DFT results

Calculations on KEuSiS4 [P21] with BLYP yield a formation enthalpy of -1.34 eV atom⁻¹.
Calculations on monoclinic NpRb₂Se₆Y₂ [No. 12] with r2SCAN+rVV10 yield an energy above hull (E_hull) of 11 meV per atom, a cohesive energy per atom of 4.78 eV atom⁻¹, a mass density of 4.90 g/cc and an E_form (SOC) of -1.919 eV atom⁻¹.
With hybrid DFT (HSE06), we obtain for monoclinic BaCuO₆Se₂ [No. 15] a calculated bandgap energy of 4.06 eV.
With DFT (r2SCAN), we obtain for hexagonal CuGa₃Pd₂Zn₃ [No. 189] an average volume of palladium atoms by Bader partitioning of 17.7 Å3, an average volume of copper atoms by Bader partitioning of 13.5 Å3, an average volume of zinc atoms by Bader partitioning of 12.8 Å3 and an average volume of gallium atoms by Bader partitioning of 14.2 Å3.
Calculations on La7GaCl12 [R-3] with r2SCAN+rVV10 yield a main component Vzz of the EFG tensor at Ga of 3.96 ×10²¹ V/m², an EFG asymmetry parameter η at the Ga site of 0.00, a magnitude of CQ(Ga) of 16.4 MHz and a position of the highest-frequency peak in the gallium NQR spectrum of 8.18 MHz.
Calculations on monoclinic C₁₂H₉BrClN₃O₃ [No. 9] with r2SCAN+rVV10 yield an elastic constant C44 of 4.7 GPa, an elastic constant C55 of 6.9 GPa, an elastic constant C66 of 3.5 GPa, an elastic constant C15 of 0.6 GPa, an elastic constant C25 of 0.6 GPa and an elastic constant C35 of 4.3 GPa.
With DFT (r2SCAN), we obtain for tetragonal CuFeGa₂Pd₄ [No. 123] a Fe 3d orbital occupancy per atom of 6.5, an occupied Fe 3d band center relative to the Fermi level of -3.41 eV, a Pd 4d orbital occupancy per atom of 9.3, an occupied Pd 4d band center relative to the Fermi level of -3.59 eV, a Cu 3d orbital occupancy per atom of 9.8 and an occupied Cu 3d band center relative to the Fermi level of -2.53 eV.
With DFT (r2SCAN), we obtain for body-centered tetragonal B₄ErRh₄ a ρλ product along the least favorable axis of 22.0 ×10⁻¹⁶ Ω m².
With r2SCAN with HSE06 band edges, we obtain for C on O's site in BaNb2O6 [Pbam] (site 4h at 0.2 0.54 0.5) (remark: further charges may be stable) a zero-phonon line for hole capture in charge state +2 of 2.32 eV, a reorganization energy for hole capture by the q = +2 defect of 1.27 eV, an average phonon energy for hole capture in charge state +2 of 70 meV and a S (Huang–Rhys, lower bound) for h⁺ capture at q = +2 of 18.1.
With r2SCAN+U, we obtain for monoclinic As₄Ca₃Cu₃O₁₆ [No. 5] a Cu 3d orbital occupancy per atom of 9.2, a copper 3d band centre (filled states only, valence band top at zero) of -3.23 eV, an As 4s orbital occupancy per atom of 0.5, an arsenic 4s band centre (filled states only, valence band top at zero) of -8.42 eV, an As 4p orbital occupancy per atom of 1.2 and an arsenic 4p band centre (filled states only, valence band top at zero) of -4.60 eV.
Calculations on trigonal CoF₆Mg [No. 163] with r2SCAN+U shifted to the HSE06 gap yield an absorption threshold for vertical transitions at α = 1 μm⁻¹ of 3.70 eV, a calculated absorption onset relative to the band gap of 0.17 eV, an absorption threshold for vertical transitions at α = 10 μm⁻¹ of 4.11 eV, a 589 nm absorption coefficient due to k-conserving transitions of 0.00 per μm and a photovoltaic efficiency limit of a 0.5 μm film from direct optical transitions of 0.5 %.
With r2SCAN+SOC, we obtain for BaCu4As2 [R-3m] (remark: The undoped crystal's own electrons and holes change the coefficient by 10 μV/K or more up to 10²¹ per cm³ at 300 K, up to 10²¹ at 600 K and up to 10²¹ at 900 K, and the second set's often at heavier doping and lower temperature too. Those values, of which some even have their sign reversed, hang on the overlap, and on giving electrons and holes the same relaxation time. r2SCAN can close a real gap) an undoped Seebeck coefficient at room temperature of -5 uV/K.
Calculations on rhombohedral BrPPbSr [No. 160] with r2SCAN+rVV10 yield a median optical transition energy of 4.497 eV.
Calculations on hexagonal Br₃RbTi [No. 194] (-2.4% biaxial strain in the (11-20) plane, other dimensions held) with PBEsol+DMFT yield a largest paramagnetic-state d-shell local moment at long times of 1.323 Bohr magnetons, a largest equal-time local magnetic moment of any d shell of 1.823 Bohr magnetons and a ratio of the quasiparticle effective mass to the band mass of 3.436.
With r2SCAN+U, we obtain for triclinic Cr₂Li₆O₇ [No. 2] a Cr 3d orbital occupancy per atom of 4.0, a chromium 3d band centre (filled states only, valence band top at zero) of -3.24 eV, an O 2p orbital occupancy per atom of 5.1 and an oxygen 2p band centre (filled states only, valence band top at zero) of -2.99 eV.
With r2SCAN+rVV10 with HSE06 band edges, we obtain for a S substitutional on F (S_F) in monoclinic F₇Sb₂ [No. 11] (site 2e at 0.34 0.25 0.62, in the growth that favours it most) (remark: further charges may be stable) a midgap formation energy of 2.33 eV.
With DFT-PBEsol, we obtain for hexagonal Ge₃Hf₅ [No. 193] a mass density of 12.41 g/cc, an energy above the convex hull of competing phases of 2 meV per atom and an electronic density of states at the Fermi level N(EF) of 0.39 per eV per atom.
Calculations on TaWCu2 [Pm] with DFT-PBEsol yield a calculated bandgap energy of 0.00 eV.
With r2SCAN+rVV10, we obtain for triclinic ordered AlTe₀.₅S₂.₅(11̄1) surface [No. 1] (remark: may be polar) a surface formation energy of 0.48 J/m2.
Calculations on tetragonal MgRhZn₂ [No. 139] with DFT (r2SCAN) yield a spectral width of the indefinite-permittivity range of 0.00 eV and an average imaginary part of the interband relative permittivity (800–2500 nm) of 19.
With hybrid DFT (HSE06), we obtain for CsYCoBr6 [C2] a calculated bandgap energy of 3.93 eV.
With SevenNet-l3i5 (machine-learned potential), we obtain for monoclinic La₂NaO₆Ru [No. 12] (remark: not the ground state) a lowest Γ-point phonon frequency excluding acoustic modes (imaginary reported as negative) of 79.70 cm⁻¹.
Calculations on the SrFI/MoSi₂N₄ vdW heterojunction with HSE06 with r2SCAN's spin-orbit shift yield a calculated band gap Eg of MoSi₂N₄ of 2.40 eV and a calculated band gap Eg of SrFI of 5.42 eV.
Calculations on monoclinic Ni₂Se₂TaTe [No. 11] with r2SCAN+rVV10 yield an abs. cross section per particle volume (small sphere in water, 400–700 nm) of 12 μm²/μm³ and an abs. cross section per particle volume (small sphere in water, 700–1350 nm) of 5.1 μm²/μm³.